r2SCAN+U predicts that Ba3FeRhO6 [R-3c] (at 600 K) has a lattice thermal conductivity (a) of 2.0 W/(m K), a lattice thermal conductivity (b) of 2.0 W/(m K) and a lattice thermal conductivity (c) of 3.8 W/(m K). MVS gives γ′-TiCo3 (+1.5% biaxial strain in the (110) plane) (remark: doubtful) a computed band gap of 0.00 eV. r²SCAN predicts that Ag4Au4Sn [I4/mmm] has a shear modulus of 22.7 GPa, a Young's modulus of 63.8 GPa, a Poisson ratio of 0.41, a density of 13.7 g/cm³, a hydrostatic bulk modulus of 116 GPa and a universal anisotropy index of 1.5. HSE predicts that a F interstitial defect complexed with an Al substitutional on Hf (F_{i}–Al_{Hf}) in monoclinic HfO2 [P21/c] (remark: Al_Hf–F_i can rearrange into a lower defect) has a net spin moment (charge -2) of 0 μB. r²SCAN predicts that K2MnCrN4 [C2] has a volume of 15.3 Å³/atom. r2SCAN+rVV10 with HSE06 band edges predicts that a Nd substitutional on Zn (Nd_{Zn}) in ZnBr2 [I41/acd] (remark: 4f levels left out) has a transition level above valence band (+1/0) of 3.52 eV and a transition level below conduction band (+1/0) of 0.99 eV. r²SCAN gives La2AgGaS5 [Cmc21] (remark: signs depend on the cell's orientation) a piezoelectric stress coefficient (e15) of -0.07 C/m², a piezoelectric stress coefficient (e24) of 0.28 C/m², a piezoelectric stress coefficient (e31) of 0.01 C/m², a piezoelectric stress coefficient (e32) of 0.42 C/m² and a piezoelectric stress coefficient (e33) of -0.10 C/m². r²SCAN predicts that MgGa2P2 [P63/mmc] has a reflectance (450 nm) of 42 %, a reflectance (550 nm) of 39 %, a reflectance (633 nm) of 36 % and a reflectance (650 nm) of 36 %. r²SCAN gives SrCrCuAs2 [I-4m2] a site moments (Cr) of 3.05 μB, a site moments (Cu) of -0.06 μB and a site moments (As) of -0.14 μB. r²SCAN gives ScZr4Si3 [I4/mcm] a largest atomic moment of 0.41 μB, a magnetisation of 0.24 T, a size of the spin polarisation at Fermi level of 23 % and a lead of parallel spins over the best other order of 13.3 meV per magnetic atom. HSE predicts that LaAuZnSb2 [P3m1] has a formation energy of -0.71 eV/atom. HSE predicts that RbYS2 [P63/mmc] (+2.25% biaxial strain in the (10-10) plane, other dimensions held) has a lowest optical phonon at the zone centre (negative if imaginary) of 39.34 cm⁻¹.